| crystal | symmetry | theory | remark | result | experimental value |
|---|---|---|---|---|---|
| AlPSnS | P3m1 | HSE06+D3 | - | minimum optical phonon frequency ω_min at the Γ point (imaginary modes negative) 72.94 1/cm | - |
| scheelite-type AgReO4 | - | DFT-r2SCAN | - | bulk modulus 48 GPa | bulk modulus = 31 GPa |
| Si-O-N glass (N/(N+O) = 0.55) | - | r2SCAN+rVV10 | a learned potential made the glass | Cahill–Pohl κ_min at 300 K 1.5 W m⁻¹ K⁻¹; Cahill-Pohl minimum thermal conductivity at high temperature 2.0 W m⁻¹ K⁻¹; v_L 8.69 km s⁻¹; shear sound velocity 5.01 km s⁻¹ | - |
| NiGa2Al6 | P-62m | DFT-r2SCAN | - | magnitude of C_Q(Ga) 23.3 MHz; highest NQR transition frequency for Ga 11.6 MHz | - |